First-principles data

## SnBeF4 [Pbcn]
r²SCAN+rVV10 results
total spin moment: 0.00 μB per formula unit

## ZnMnCdS3 [Imm2]
SCAN results
total magnetic moment: 0.00 μB per formula unit

## Mn2WV [P4/mmm]
r²SCAN results
total magnetic moment: 1.71 μB/formula unit

## VCrFeO6 [P42nm]
PBE+U results
remark: another spin order may be lower
magnetic moment per formula unit: 3.00 μB